Simulation summary

When As1 Mn3 (Cmcm) is calculated with r2SCAN meta-GGA, the unit-cell volume (Z = 4) is 244.6 Å³.
We ran r2SCAN meta-GGA on As1 Ir2 Th1 (P2<sub>1</sub>/c) and found that its cell volume (Z = 4) is 314.7 Å³ and its volume per atom is 19.67 Å³.
We ran DFT (PBEsol) on V (Im-3m) and found that its cell volume is 26.14 Å³, its number of atoms in the cell is 2 and its volume per atom is 13.07 Å³.
When Li10 Mg4 O9 (P4<sub>2</sub>/nmc) is calculated with r2SCAN meta-GGA, the unit cell volume (46 atoms) is 435.2 Å³ and the volume per atom is 9.460 Å³.
When Al2 B1 (P-3m1) is calculated with SCAN+rVV10, the unit cell volume (6 atoms) is 75.63 Å³.
When Ge1 Si9 Sn2 (P3m1) is calculated with SevenNet-l3i5 (machine-learned potential), the unit cell volume is 276.2 Å³ and the number of atoms in the cell is 12.
When SrZn2GaGe (Imm2) is calculated with r2SCAN meta-GGA, the unit cell volume (Z = 2) is 201.1 Å³.
We ran r2SCAN meta-GGA on InBNP (P3m1) and found that its conventional cell volume (Z = 1) is 55.54 Å³.
We ran rev-vdW-DF2 on Pd2 S3 (R-3m) and found that its unit-cell volume (hexagonal axes) is 515.4 Å³ and its number of formula units Z is 6.
We ran revPBE on Al1 Ga1 P2 (P3m1) and found that its unit-cell volume (4 atoms) is 84.60 Å³ and its volume per atom is 21.15 Å³.
When Ni5 O15 Ta4 (P-3) is calculated with HSE06 hybrid DFT, the unit cell volume is 510.7 Å³ and the number of atoms in the cell is 48.
We ran r2SCAN+rVV10 on Au1 S3 Sb1 (P2<sub>1</sub>/m) and found that its cell volume (Z = 2) is 240.1 Å³.
We ran HSE06 hybrid DFT on BaPt2As (I-42d) and found that its cell volume (16 atoms) is 443.1 Å³.
When La1 Re4 Sb12 (Im-3) is calculated with r2SCAN meta-GGA, the unit cell volume (Z = 2) is 855.1 Å³.
When Al3 Sc1 (R-3m) is calculated with revTPSS, the volume of the conventional unit cell (hexagonal axes) is 203.3 Å³ and the number of atoms in the cell is 12.
When I1 Mn1 Ni1 (P4/nmm) is calculated with r2SCAN+rVV10, the unit cell volume (6 atoms) is 125.8 Å³ and the volume per atom is 20.96 Å³.
When Ca1 Hf1 O8 V2 (I-4m2) is calculated with r2SCAN meta-GGA, the cell volume V (Z = 2) is 298.9 Å³.
When TiV2O4 (P-1) is calculated with r2SCANh, the unit cell volume (Z = 1) is 72.73 Å³ and the volume per atom is 10.39 Å³.
We ran Stillinger-Weber (force field) on Cd1 Se3 Te1 Zn3 (P3m1) and found that its cell volume is 201.9 Å³ and its number of formula units Z is 1.
When As4 Cd1 In4 Se1 (R3m) is calculated with r2SCAN meta-GGA, the unit cell volume (hexagonal axes) is 857.7 Å³, the number of atoms in the cell is 30 and the volume per atom is 28.59 Å³.
When Al1 As2 In3 P2 (Pmm2) is calculated with PET-OMAD-S (machine-learned potential), the unit cell volume is 202.9 Å³ and the number of atoms in the cell is 8.
When Bi4 Br1 Cl3 O4 (Amm2) is calculated with MACE-MPA-0+D3(BJ) (machine-learned potential), the unit cell volume is 457.7 Å³ and the number of formula units Z is 2.
We ran MS0 on La1 Mn1 P2 Ru1 (I-4m2) and found that its unit cell volume is 164.9 Å³ and its number of formula units Z is 2.
We ran vdW-DF3-opt2 on Hf1 O8 Sn1 Zr2 (P-42m) and found that its unit cell volume (12 atoms) is 134.7 Å³ and its volume per atom is 11.22 Å³.
When Ga2 Hf1 Pt1 (Cmcm) is calculated with HSE06 hybrid DFT, the unit cell volume is 266.3 Å³ and the number of formula units Z is 4.
When Ga4 N1 P2 Sb1 (Pmm2) is calculated with PET-MAD-S 1.6 (machine-learned potential), the unit-cell volume (8 atoms) is 156.0 Å³.
We ran r2SCAN meta-GGA on Hf20 S12 Sr1 (P2/m) and found that its unit cell volume (33 atoms) is 670.6 Å³ and its volume per atom is 20.32 Å³.
We ran r2SCAN meta-GGA on Mg2Pd5 (C2/c) and found that its unit cell volume (Z = 4) is 428.7 Å³ and its volume per atom is 15.31 Å³.
When Al5 Co2 Ta1 (I4/mmm) is calculated with r2SCAN meta-GGA, the unit cell volume (16 atoms) is 215.8 Å³.
We ran r2SCAN meta-GGA on Au2 F1 Na3 O4 (C2/m) and found that its unit cell volume is 529.2 Å³ and its number of atoms in the cell is 40.
When C10 Cl8 (P2<sub>1</sub>/c) is calculated with rVV10, the unit cell volume is 639.1 Å³ and the number of formula units Z is 2.
We ran r2SCAN+rVV10 on C<sub>15</sub>H<sub>8</sub>N<sub>2</sub>OS (P2<sub>1</sub>) and found that its cell volume is 584.3 Å³ and its number of formula units Z is 2.